DFT-r2SCAN run on ZrAsSe [P4/nmm], spin-orbit: if heavy finished: ω_log (r2SCAN, with any SOC correction) = 15.4 meV, clean-limit London penetration depth (r2SCAN, with any spin-orbit correction) = 51 nm, ξ_clean (r²SCAN, incl. spin-orbit coupling correction, if any) = 367 nm, relative width of the superconducting gap distribution on the Fermi surface in r2SCAN, with any spin-orbit coupling correction = 47 %, λ⟨ω²⟩ (r2SCAN, with any SOC correction) = 173 meV²
r2SCAN + SOC run on orthorhombic Bi2SiO5 [Cmc21], mobile holes (h⁺) finished: Seebeck coefficient at 900 K and a carrier concentration of 1e+18 cm⁻³ = 754 uV/K, Seebeck coefficient at 900 K and a carrier concentration of 1e+19 cm⁻³ = 556 uV/K, Seebeck coefficient at 900 K and a carrier concentration of 1e+20 cm⁻³ = 359 uV/K, Seebeck coefficient at 900 K and a carrier concentration of 1e+21 cm⁻³ = 176 uV/K